With PET-MAD-S 1.6 (machine-learned potential), we obtain for V5Nb (P-3m1) a cell volume of 85.97 Å³ and a number of formula units Z of 1.
Calculations on PuRb12O7 (R-3) with r2SCAN+rVV10 yield a cell volume (hexagonal axes, Z = 3) of 2367 Å³.
Calculations on CuRuMoNi (F-43m) with DFT-PBEsol yield a cell volume of 205.3 Å³ and a number of formula units Z of 4.
With DFT (r2SCAN), we obtain for HfFr2Cl6 (P-3m1) a cell volume of 290.2 Å³, a number of atoms in the cell of 9 and a volume per atom of 32.24 Å³.
Calculations on GeSi5C6 (P31m) with DFT-PBEsol yield a cell volume of 127.2 Å³, a number of atoms in the cell of 12 and a volume per atom of 10.60 Å³.
Calculations on B2NP (R3m) with PET-OMAD-S (machine-learned potential) yield a cell volume (hexagonal axes) of 104.1 Å³, a number of formula units Z of 3 and a volume per atom of 8.674 Å³.
With hybrid DFT (HSE06), we obtain for AgCd2AlS4 (Pmn21) a cell volume (Z = 2) of 375.5 Å³.
Calculations on Ir2RhLaB2 (Cmmm) with DFT (r2SCAN) yield a cell volume (12 atoms) of 165.7 Å³.
With SevenNet-0 (machine-learned potential), we obtain for SnVS4 (Cmmm) a cell volume of 253.5 Å³ and a number of atoms in the cell of 12.
Calculations on Al3GaN4 (I-42m) with DFT (LDA) yield a cell volume of 169.5 Å³ and a number of atoms in the cell of 16.
With hybrid DFT (HSE06), we obtain for Co5IrNb2 (Amm2) a cell volume (16 atoms) of 194.2 Å³ and a volume per atom of 12.14 Å³.
Calculations on rock-salt yttrium monoselenide (Fm-3m) with DFT-PBE yield a cell volume (Z = 4) of 192.1 Å³.
Calculations on AlBaGeF (P3m1) with r2SCAN+rVV10 yield a cell volume of 90.44 Å³ and a number of formula units Z of 1.
With DFT (r2SCAN), we obtain for L11 AgPt (R-3m) a cell volume (hexagonal axes, 6 atoms) of 96.29 Å³.
Calculations on Ir4LuLaP4 (P4mm) with DFT (r2SCAN) yield a cell volume (10 atoms) of 163.8 Å³.
Calculations on Mg2GeSe4 (Fd-3m) with DFT (r2SCAN) yield a cell volume of 1288 Å³, a number of formula units Z of 8 and a volume per atom of 22.99 Å³.
With DFT (r2SCAN), we obtain for In3AgSb2Te2 (P-4m2) a cell volume (8 atoms) of 277.5 Å³.
Calculations on OsNbSb (F-43m) with DFT (r2SCAN) yield a cell volume of 238.3 Å³ and a number of formula units Z of 4.
Calculations on In2Ga2BSb5 (I-4m2) with hybrid DFT (HSE06) yield a cell volume (Z = 2) of 575.6 Å³ and a volume per atom of 28.78 Å³.
With AM05, we obtain for In5P3As2 (C2) a cell volume of 532.4 Å³, a number of formula units Z of 2 and a volume per atom of 26.62 Å³.
Calculations on Sn3Cu3Pd4Ni2 (P3m1) with DFT-PBEsol yield a cell volume (Z = 1) of 174.0 Å³.
With DFT-PBEsol, we obtain for Al3W8C (P422) a cell volume of 170.6 Å³, a number of atoms in the cell of 12 and a volume per atom of 14.22 Å³.
Calculations on AuSbO2 (P1) with r2SCAN+rVV10 yield a cell volume of 1012 Å³, a number of atoms in the cell of 72 and a volume per atom of 14.06 Å³.
Calculations on Fe10CoMg4O20 (C2/c) with r2SCAN+U yield a cell volume (140 atoms) of 1473 Å³ and a volume per atom of 10.52 Å³.
With r2SCAN+rVV10, we obtain for Zr4AsTe5 (C2/m) a cell volume of 544.6 Å³ and a number of atoms in the cell of 20.
Calculations on BiInS2 (P-6m2) with AM05 yield a cell volume of 113.5 Å³, a number of atoms in the cell of 4 and a volume per atom of 28.37 Å³.
With DFT-PBEsol, we obtain for aluminum arsenide (AlAs) a cell volume of 183.7 Å³ and a number of formula units Z of 4.
With r2SCAN+U+rVV10, we obtain for MoLi4Br6F (F-43m) a cell volume of 1238 Å³ and a number of formula units Z of 4.
Calculations on CsBe4P2As (P4/mmm) with DFT-PBEsol yield a cell volume (Z = 1) of 137.7 Å³ and a volume per atom of 17.21 Å³.
Calculations on NaCsF3 (Pm-3m) with SCAN yield a cell volume of 86.13 Å³, a number of formula units Z of 1 and a volume per atom of 17.23 Å³.
Calculations on ZnCuAuTa (F-43m) with r2SCAN+SOC yield a cell volume (16 atoms) of 243.7 Å³ and a volume per atom of 15.23 Å³.
Calculations on Cd4Ca7As4Te5 (R-3m) with r2SCAN+rVV10 yield a cell volume (hexagonal axes, Z = 3) of 1668 Å³ and a volume per atom of 27.80 Å³.